TaNb2Sb3 (space group Imm2) was studied in DFT (PBEsol), where its volume of the unit cell equals 496.3 Å³ and its number of atoms in the cell equals 24.

Within DFT (PBE), Ga3As2Sb (space group Imm2) is found to have a unit-cell volume of 310.7 Å³ and a number of atoms in the cell of 12.

Within DFT (PBEsol), Mo4Ti5 (space group P-3m1) is found to have a cell volume V of 140.4 Å³ and a number of formula units Z of 1.

Ir2Eu2Br (space group P-6m2) was studied in r2SCAN meta-GGA, where its volume of the unit cell equals 133.5 Å³ and its number of atoms in the cell equals 5.

scandium sesquioxide (Sc2O3) (space group R-3c) was studied in r2SCAN meta-GGA, where its unit-cell volume (hexagonal axes) equals 350.1 Å³ and its number of atoms in the cell equals 30.

SrAg2O4 (space group Cmmm) was studied in r2SCAN meta-GGA, where its unit cell volume equals 218.3 Å³ and its number of atoms in the cell equals 14.

Within r2SCAN meta-GGA, Ni4InSn2Sb (space group Pmm2) is found to have a unit-cell volume (8 atoms) of 129.9 Å³.

In3Au2Sb (space group R3m) was studied in PET-OMAD-S (machine-learned potential), where its conventional cell volume (hexagonal axes) equals 430.9 Å³, its number of atoms in the cell equals 18 and its volume per atom equals 23.94 Å³.

Within PET-OMAD-S (machine-learned potential), Mg2Zn2SSe3 (space group P3m1) is found to have a conventional cell volume (8 atoms) of 187.0 Å³.

Within MACE-MPA-0 (machine-learned potential), MnV2Zr (space group Immm) is found to have a conventional cell volume of 117.6 Å³, a number of atoms in the cell of 8 and a volume per atom of 14.71 Å³.

Hf2Pd (space group I4/mmm) was studied in PET-MAD-S 1.6 (machine-learned potential), where its unit cell volume equals 115.5 Å³ and its number of formula units Z equals 2.

Within PET-OMat-S (machine-learned potential), Ga2In3Al3P6As2 (space group P1) is found to have a unit cell volume (16 atoms) of 376.0 Å³ and a volume per atom of 23.50 Å³.

Within DFT (PBEsol), Ga2PdCaGe (space group I4mm) is found to have a cell volume of 188.3 Å³ and a number of atoms in the cell of 10.

Within r2SCAN meta-GGA, HfPbK2Te4 (space group P2/m) is found to have a cell volume V (8 atoms) of 282.6 Å³.

Within PET-OMAD-S (machine-learned potential), PbMgSe2 (space group P-3m1) is found to have a unit cell volume of 97.82 Å³ and a number of atoms in the cell of 4.

Within r2SCAN meta-GGA, Sn2Co3Zr2 (space group P-4m2) is found to have a conventional cell volume of 119.1 Å³, a number of formula units Z of 1 and a volume per atom of 17.02 Å³.

Co2Ti2GeSb (space group I-42d) was studied in DFT (PBE), where its volume of the conventional unit cell (Z = 4) equals 387.8 Å³.

indium metal (In) (space group Im-3m) was studied in PET-MAD-S 1.6 (machine-learned potential), where its unit cell volume equals 52.85 Å³ and its number of atoms in the cell equals 2.

Within r2SCAN+rVV10, La3CaSe4 (space group Cmmm) is found to have a cell volume (Z = 2) of 440.8 Å³.

Within non-SCC DFTB (tight binding), 15R-SiC (space group R3m) is found to have a conventional cell volume (hexagonal axes) of 316.3 Å³, a number of atoms in the cell of 30 and a volume per atom of 10.54 Å³.

Ge2MoN4 (space group P21/m) was studied in r2SCAN meta-GGA, where its unit cell volume equals 181.4 Å³, its number of atoms in the cell equals 14 and its volume per atom equals 12.96 Å³.

Within r2SCAN+rVV10, Al4MgO2N4H2 (space group P-3m1) is found to have a conventional cell volume of 126.4 Å³ and a number of atoms in the cell of 13.

Within PET-MAD-S 1.6 (machine-learned potential), LiThNSe (space group R-3m) is found to have a unit cell volume (hexagonal axes) of 457.1 Å³, a number of formula units Z of 6 and a volume per atom of 19.05 Å³.

TiZrSn2O6 (space group Amm2) was studied in SevenNet-0 (machine-learned potential), where its unit cell volume equals 288.5 Å³ and its number of formula units Z equals 2.

BaCoSnSe4 (space group I-4) was studied in DFT (PBE), where its unit-cell volume equals 432.6 Å³ and its number of atoms in the cell equals 14.

Al4GeO8 (space group C2/m) was studied in MACE-MPA-0 (machine-learned potential), where its cell volume V (Z = 2) equals 265.4 Å³ and its volume per atom equals 10.21 Å³.

Ag8Ca19N7 (space group Fm-3m) was studied in r2SCAN meta-GGA, where its volume of the conventional unit cell equals 3033 Å³, its number of atoms in the cell equals 136 and its volume per atom equals 22.30 Å³.

Within DFT (PBE), Al2VHfSb2 (space group F222) is found to have a unit-cell volume of 457.5 Å³ and a number of atoms in the cell of 24.

Rh3CuCa2O8 (space group Cm) was studied in r2SCAN+U, where its unit cell volume equals 354.2 Å³ and its number of formula units Z equals 2.

In5RuGd (space group P4/mmm) was studied in r2SCAN+rVV10, where its volume of the unit cell equals 159.2 Å³ and its number of atoms in the cell equals 7.

Ni2GeSi3 (space group R3m) was studied in r2SCAN meta-GGA, where its unit cell volume (hexagonal axes) equals 244.4 Å³ and its number of atoms in the cell equals 18.

NaSbSe2 (space group P2/c) was studied in r2SCAN+rVV10, where its unit cell volume (Z = 4) equals 424.3 Å³.